r²SCAN predicts that LaFeN2 (lanthanum iron nitride) (I-42d) has a maximum altermagnetic spin splitting of 0.24 eV, a mean altermagnetic band splitting of 0.058 eV and an energy of the lowest non-altermagnetic order relative to the lowest altermagnetic order of 101.5 meV per magnetic atom.